Simulation summary

Sn₃In₈Sr₃ in Immm, #71 was studied in DFT (r2SCAN), where its orbital-resolved DOS at EF for Sr 4d (eV⁻¹ per Sr atom) equals 0.27, its orbital-resolved DOS at EF for In 5s (eV⁻¹ per In atom) equals 0.061, its orbital-resolved DOS at EF for In 5p (eV⁻¹ per In atom) equals 0.26, its orbital-resolved DOS at EF for Sn 5s (eV⁻¹ per Sn atom) equals 0.078 and its orbital-resolved DOS at EF for Sn 5p (eV⁻¹ per Sn atom) equals 0.32.
Zn₂SrLi₂Ge₂ in R-3m, #166 was studied in DFT (r2SCAN), where its orbital-resolved DOS at EF for Sr 4d (eV⁻¹ per Sr atom) equals 0.42, its orbital-resolved DOS at EF for Zn 3d (eV⁻¹ per Zn atom) equals 0.008, its orbital-resolved DOS at EF for Ge 4s (eV⁻¹ per Ge atom) equals 0.007 and its orbital-resolved DOS at EF for Ge 4p (eV⁻¹ per Ge atom) equals 0.23.
Au₅Ag₆Sb in Immm, #71 was studied in DFT (r2SCAN), where its orbital-resolved DOS at EF for Ag 4d (eV⁻¹ per Ag atom) equals 0.043, its orbital-resolved DOS at EF for Au 5d (eV⁻¹ per Au atom) equals 0.076, its orbital-resolved DOS at EF for Sb 5s (eV⁻¹ per Sb atom) equals 0.055 and its orbital-resolved DOS at EF for Sb 5p (eV⁻¹ per Sb atom) equals 0.55.
La2CoN2 in I4/mmm was studied in DFT (r2SCAN), where its orbital-resolved DOS at EF for La 5d (eV⁻¹ per La atom) equals 0.36, its orbital-resolved DOS at EF for La 4f (eV⁻¹ per La atom) equals 0.056, its orbital-resolved DOS at EF for Co 3d (eV⁻¹ per Co atom) equals 0.65 and its orbital-resolved DOS at EF for N 2p (eV⁻¹ per N atom) equals 0.058.
Ga₅Ru₆Nb in Cmmm, #65 was studied in DFT (r2SCAN), where its orbital-resolved DOS at EF for Nb 4d (eV⁻¹ per Nb atom) equals 0.21, its orbital-resolved DOS at EF for Ru 4d (eV⁻¹ per Ru atom) equals 1.12, its orbital-resolved DOS at EF for Ga 4s (eV⁻¹ per Ga atom) equals 0.016 and its orbital-resolved DOS at EF for Ga 4p (eV⁻¹ per Ga atom) equals 0.12.
Zn₃AgLa in P6₃/mmc, #194 was studied in DFT (r2SCAN), where its orbital-resolved DOS at EF for La 5d (eV⁻¹ per La atom) equals 1.28, its orbital-resolved DOS at EF for La 4f (eV⁻¹ per La atom) equals 0.12, its orbital-resolved DOS at EF for Ag 4d (eV⁻¹ per Ag atom) equals 0.054 and its orbital-resolved DOS at EF for Zn 3d (eV⁻¹ per Zn atom) equals 0.008.
Within DFT (r2SCAN), Pt₂Mg₄Ca in P4₂/mnm, #136 is found to have an orbital-resolved DOS at EF for Ca 3d (eV⁻¹ per Ca atom) of 0.37 and an orbital-resolved DOS at EF for Pt 5d (eV⁻¹ per Pt atom) of 0.13.
Ga₂MoTi₃C₂ in P3m1, #156 was studied in DFT (r2SCAN), where its orbital-resolved DOS at EF for Ti 3d (eV⁻¹ per Ti atom) equals 0.41, its orbital-resolved DOS at EF for Mo 4d (eV⁻¹ per Mo atom) equals 0.36, its orbital-resolved DOS at EF for Ga 4s (eV⁻¹ per Ga atom) equals 0.008, its orbital-resolved DOS at EF for Ga 4p (eV⁻¹ per Ga atom) equals 0.12 and its orbital-resolved DOS at EF for C 2p (eV⁻¹ per C atom) equals 0.026.
Within r2SCAN+U, SnFeCaSrO₆ in F-43m, #216 is found to have an orbital-resolved DOS at EF for Sr 4d (eV⁻¹ per Sr atom) of 0.002, an orbital-resolved DOS at EF for Ca 3d (eV⁻¹ per Ca atom) of 0.001, an orbital-resolved DOS at EF for Fe 3d (eV⁻¹ per Fe atom) of 0.30, an orbital-resolved DOS at EF for Sn 5s (eV⁻¹ per Sn atom) of 0.002, an orbital-resolved DOS at EF for Sn 5p (eV⁻¹ per Sn atom) of 0.028 and an orbital-resolved DOS at EF for O 2p (eV⁻¹ per O atom) of 0.17.
Sr2ZrPd3As4 in P-4m2 was studied in DFT (r2SCAN), where its orbital-resolved DOS at EF for Sr 4d (eV⁻¹ per Sr atom) equals 0.20, its orbital-resolved DOS at EF for Zr 4d (eV⁻¹ per Zr atom) equals 1.30, its orbital-resolved DOS at EF for Pd 4d (eV⁻¹ per Pd atom) equals 0.20, its orbital-resolved DOS at EF for As 4s (eV⁻¹ per As atom) equals 0.029 and its orbital-resolved DOS at EF for As 4p (eV⁻¹ per As atom) equals 0.19.
Within DFT (r2SCAN), PdSnSe in P213 is found to have an orbital-resolved DOS at EF for Pd 4d (eV⁻¹ per Pd atom) of 0.074, an orbital-resolved DOS at EF for Sn 5s (eV⁻¹ per Sn atom) of 0.023, an orbital-resolved DOS at EF for Sn 5p (eV⁻¹ per Sn atom) of 0.083 and an orbital-resolved DOS at EF for Se 4p (eV⁻¹ per Se atom) of 0.15.
Sr5ZnGa4 in P4/mmm was studied in DFT (r2SCAN), where its orbital-resolved DOS at EF for Sr 4d (eV⁻¹ per Sr atom) equals 0.44, its orbital-resolved DOS at EF for Zn 3d (eV⁻¹ per Zn atom) equals 0.004, its orbital-resolved DOS at EF for Ga 4s (eV⁻¹ per Ga atom) equals 0.039 and its orbital-resolved DOS at EF for Ga 4p (eV⁻¹ per Ga atom) equals 0.64.
Within DFT (r2SCAN), AuPt₅La₆ in C2/m, #12 is found to have an orbital-resolved DOS at EF for La 5d (eV⁻¹ per La atom) of 0.55, an orbital-resolved DOS at EF for La 4f (eV⁻¹ per La atom) of 0.080, an orbital-resolved DOS at EF for Pt 5d (eV⁻¹ per Pt atom) of 0.055 and an orbital-resolved DOS at EF for Au 5d (eV⁻¹ per Au atom) of 0.023.
Within r2SCAN+rVV10, Mn4SnTe8 in R-3m is found to have an orbital-resolved DOS at EF for Mn 3d (eV⁻¹ per Mn atom) of 0.20, an orbital-resolved DOS at EF for Sn 5s (eV⁻¹ per Sn atom) of 0.11, an orbital-resolved DOS at EF for Sn 5p (eV⁻¹ per Sn atom) of 0.14, an orbital-resolved DOS at EF for Te 5s (eV⁻¹ per Te atom) of 0.011 and an orbital-resolved DOS at EF for Te 5p (eV⁻¹ per Te atom) of 0.49.
Zr₂C (dizirconium carbide) in P-3m1, #164 was studied in DFT (r2SCAN), where its orbital-resolved DOS at EF for Zr 4d (eV⁻¹ per Zr atom) equals 0.63 and its orbital-resolved DOS at EF for C 2p (eV⁻¹ per C atom) equals 0.079.
Within DFT (r2SCAN), InPtPd₂Ba₈ in P2/m, #10 is found to have an orbital-resolved DOS at EF for Ba 5d (eV⁻¹ per Ba atom) of 0.50, an orbital-resolved DOS at EF for Pd 4d (eV⁻¹ per Pd atom) of 0.030, an orbital-resolved DOS at EF for Pt 5d (eV⁻¹ per Pt atom) of 0.035, an orbital-resolved DOS at EF for In 5s (eV⁻¹ per In atom) of 0.034 and an orbital-resolved DOS at EF for In 5p (eV⁻¹ per In atom) of 1.07.
La2Pt4ZnSb3 in P-4m2 was studied in DFT (r2SCAN), where its orbital-resolved DOS at EF for La 5d (eV⁻¹ per La atom) equals 0.70, its orbital-resolved DOS at EF for La 4f (eV⁻¹ per La atom) equals 0.12, its orbital-resolved DOS at EF for Pt 5d (eV⁻¹ per Pt atom) equals 0.22, its orbital-resolved DOS at EF for Zn 3d (eV⁻¹ per Zn atom) equals 0.010, its orbital-resolved DOS at EF for Sb 5s (eV⁻¹ per Sb atom) equals 0.037 and its orbital-resolved DOS at EF for Sb 5p (eV⁻¹ per Sb atom) equals 0.27.
Within DFT (r2SCAN), CaRu2Si2 in I4/mmm is found to have an orbital-resolved DOS at EF for Ca 3d (eV⁻¹ per Ca atom) of 0.18, an orbital-resolved DOS at EF for Ru 4d (eV⁻¹ per Ru atom) of 0.39 and an orbital-resolved DOS at EF for Si 3p (eV⁻¹ per Si atom) of 0.16.
Zr7Ni10 in Cmce was studied in DFT (r2SCAN), where its orbital-resolved DOS at EF for Zr 4d (eV⁻¹ per Zr atom) equals 0.81 and its orbital-resolved DOS at EF for Ni 3d (eV⁻¹ per Ni atom) equals 0.36.
Fe₁₅Ti₂Y₂ in R-3m, #166 was studied in DFT (r2SCAN), where its orbital-resolved DOS at EF for Y 4d (eV⁻¹ per Y atom) equals 0.34, its orbital-resolved DOS at EF for Ti 3d (eV⁻¹ per Ti atom) equals 0.48 and its orbital-resolved DOS at EF for Fe 3d (eV⁻¹ per Fe atom) equals 0.36.
Within r2SCAN+rVV10, Bi₂SnIn₂Ba in Pmc2₁, #26 is found to have an orbital-resolved DOS at EF for Ba 5d (eV⁻¹ per Ba atom) of 0.36, an orbital-resolved DOS at EF for In 5s (eV⁻¹ per In atom) of 0.068, an orbital-resolved DOS at EF for In 5p (eV⁻¹ per In atom) of 0.34, an orbital-resolved DOS at EF for Sn 5s (eV⁻¹ per Sn atom) of 0.067, an orbital-resolved DOS at EF for Sn 5p (eV⁻¹ per Sn atom) of 0.43 and an orbital-resolved DOS at EF for Bi 6s (eV⁻¹ per Bi atom) of 0.043.
Within DFT (r2SCAN), TaLa₆O₁₂ in R-3, #148 is found to have an orbital-resolved DOS at EF for La 5d (eV⁻¹ per La atom) of 0.037, an orbital-resolved DOS at EF for La 4f (eV⁻¹ per La atom) of 0.083, an orbital-resolved DOS at EF for Ta 5d (eV⁻¹ per Ta atom) of 0.009 and an orbital-resolved DOS at EF for O 2p (eV⁻¹ per O atom) of 0.73.
C₁₆H₈Cl₃Cu₂N₄S₄Se₄ in P-1, #2 was studied in r2SCAN+rVV10, where its orbital-resolved DOS at EF for Cl 3p (eV⁻¹ per Cl atom) equals 0.23.
GeIrTe₄ in C2/m, #12 was studied in r2SCAN+rVV10, where its orbital-resolved DOS at EF for Ge 4s (eV⁻¹ per Ge atom) equals 0.029, its orbital-resolved DOS at EF for Ge 4p (eV⁻¹ per Ge atom) equals 0.12, its orbital-resolved DOS at EF for Ir 5d (eV⁻¹ per Ir atom) equals 0.32, its orbital-resolved DOS at EF for Te 5s (eV⁻¹ per Te atom) equals 0.015 and its orbital-resolved DOS at EF for Te 5p (eV⁻¹ per Te atom) equals 0.52.